DFT results

| formula | functional | remark | result |
|---|---|---|---|
| Sr0.5Ca0.5Zr0.5Ti0.5O3/KTaO3 on KTaO3(001) | a dielectric-dependent hybrid with spin–orbit coupling | this method failed a lab check: barrier for electrons | band offset CBM(second layer) − CBM(first layer) -0.788 eV |
| MgS$_{0.9375}$Te$_{0.0625}$/gallium arsenide interface, pseudomorphic on GaAs(110) | HSE06 with spin–orbit coupling | this method failed a lab check: barrier for electrons | band offset CBM(second layer) − CBM(first layer) -0.499 eV |
| In$_{0.1875}$Ga$_{0.8125}$As$_{0.3125}$Sb$_{0.6875}$/In$_{0.5}$Al$_{0.0625}$Ga$_{0.4375}$As interface, pseudomorphic on AlAs$_{0.4375}$Sb$_{0.5625}$(001) | HSE06 with spin–orbit coupling | - | band offset CBM(second layer) − CBM(first layer) -0.415 eV; band offset VBM(first layer) − VBM(second layer) 0.584 eV; calculated bandgap of the first layer 0.454 eV; calculated bandgap of the second layer 0.623 eV |
| strontium zirconate/SrZr$_{0.75}$Sn$_{0.25}$O$_3$ interface, pseudomorphic on LaLuO$_3$(001) | a dielectric-dependent hybrid with spin–orbit coupling | this method failed a lab check: barrier for electrons | band offset CBM(second layer) − CBM(first layer) 0.140 eV |
| NaSbO3/Ca0.5Pb0.5SnO3 on SrTiO3(001) | a dielectric-dependent hybrid with spin–orbit coupling | this method failed a lab check: barrier for electrons | band offset CBM(second layer) − CBM(first layer) 1.83 eV |
| In$_{0.6875}$Al$_{0.1875}$Ga$_{0.125}$As/indium phosphide interface, pseudomorphic on InP(110) | HSE06 with spin–orbit coupling | - | band offset CBM(second layer) − CBM(first layer) 0.153 eV; band offset VBM(first layer) − VBM(second layer) 0.415 eV; calculated bandgap of the first layer 0.816 eV; calculated bandgap of the second layer 1.384 eV |
| lead titanate/NaNb$_{0.25}$Sb$_{0.75}$O$_3$ interface, pseudomorphic on NaNb$_{0.25}$Sb$_{0.75}$O$_3$(001) | a dielectric-dependent hybrid with spin–orbit coupling | this method failed a lab check: barrier for electrons | band offset CBM(second layer) − CBM(first layer) 0.306 eV |
| In$_{0.125}$Al$_{0.875}$As$_{0.25}$Sb$_{0.75}$/In$_{0.5}$Al$_{0.5}$As$_{0.5}$Sb$_{0.5}$ interface, pseudomorphic on AlSb(001) | HSE06 with spin–orbit coupling | - | band offset CBM(second layer) − CBM(first layer) -0.426 eV; band offset VBM(first layer) − VBM(second layer) 0.0440 eV; calculated bandgap of the first layer 1.34 eV; calculated bandgap of the second layer 0.953 eV |
| In$_{0.1875}$Ga$_{0.8125}$As/GaAs$_{0.375}$P$_{0.3125}$Sb$_{0.3125}$ interface, pseudomorphic on GaAs(110) | HSE06 with spin–orbit coupling | - | band offset CBM(second layer) − CBM(first layer) 0.397 eV; band offset VBM(first layer) − VBM(second layer) -0.214 eV; calculated bandgap of the first layer 1.057 eV; calculated bandgap of the second layer 1.240 eV |
| Ba$_{0.5}$Pb$_{0.5}$Zr$_{0.25}$Ti$_{0.75}$O$_3$/K$_{0.5}$Ag$_{0.5}$SbO$_3$ interface, pseudomorphic on SrTiO$_3$(001) | a dielectric-dependent hybrid with spin–orbit coupling | this method failed a lab check: barrier for electrons | band offset CBM(second layer) − CBM(first layer) -1.737 eV |
| Mg$_{0.125}$Zn$_{0.875}$O/Cd$_{0.25}$Zn$_{0.75}$O interface, pseudomorphic on Cd$_{0.25}$Zn$_{0.75}$O(0001) | HSE06 with spin–orbit coupling | - | band offset CBM(second layer) − CBM(first layer) -0.658 eV; calculated bandgap of the first layer 2.75 eV; calculated bandgap of the second layer 1.91 eV |
| Ba$_{0.5}$Pb$_{0.5}$Sn$_{0.5}$Ti$_{0.5}$O$_3$/strontium zirconate interface, pseudomorphic on Ba$_{0.5}$Pb$_{0.5}$Sn$_{0.5}$Ti$_{0.5}$O$_3$(001) | a dielectric-dependent hybrid with spin–orbit coupling | this method failed a lab check: barrier for electrons | band offset CBM(second layer) − CBM(first layer) 1.113 eV |
| In$_{0.8125}$Al$_{0.125}$Ga$_{0.0625}$Sb/In$_{0.75}$Al$_{0.25}$Sb interface, pseudomorphic on In$_{0.75}$Al$_{0.25}$Sb(001) | HSE06 with spin–orbit coupling | - | band offset CBM(second layer) − CBM(first layer) 0.165 eV; band offset VBM(first layer) − VBM(second layer) 0.0662 eV; calculated bandgap of the first layer 0.298 eV; calculated bandgap of the second layer 0.529 eV |
| Hg0.1875Cd0.75Mg0.0625Te/Hg0.6875Zn0.3125Te on CdTe(001) | HSE06 with spin–orbit coupling | - | band offset CBM(second layer) − CBM(first layer) -0.497 eV; band offset VBM(first layer) − VBM(second layer) -0.336 eV; calculated bandgap of the first layer 1.009 eV; calculated bandgap of the second layer 0.176 eV |
| gallium arsenide/Al$_{0.4375}$Ga$_{0.5625}$As$_{0.0625}$P$_{0.9375}$ interface, pseudomorphic on GaAs(001) | HSE06 with spin–orbit coupling | - | band offset CBM(second layer) − CBM(first layer) -0.0403 eV; band offset VBM(first layer) − VBM(second layer) 0.530 eV; calculated bandgap of the first layer 1.30 eV; calculated bandgap of the second layer 1.79 eV |
| Ca$_{0.5}$Pb$_{0.5}$HfO$_3$/Sr$_{0.5}$Pb$_{0.5}$SnO$_3$ interface, pseudomorphic on Ca$_{0.5}$Pb$_{0.5}$HfO$_3$(001) | a dielectric-dependent hybrid with spin–orbit coupling | this method failed a lab check: barrier for electrons | band offset CBM(second layer) − CBM(first layer) -1.641 eV |